{"compound": "Sr5V3O13", "space_group": "P63/m", "method": "DFT-r2SCAN", "vibrational entropy (50 K) [J/(mol K)]": 48, "vibrational entropy (100 K) [J/(mol K)]": 155, "vibrational entropy (200 K) [J/(mol K)]": 351, "vibrational entropy (298 K) [J/(mol K)]": 502, "vibrational entropy (600 K) [J/(mol K)]": 817, "vibrational entropy (1000 K) [J/(mol K)]": 1071}
{"compound": "tetragonal Ni5Au", "space_group": "P4/mmm, no. 123", "method": "PBEsol+DMFT", "electronic heat capacity coefficient γ [mJ/(mol K²)]": 129.90}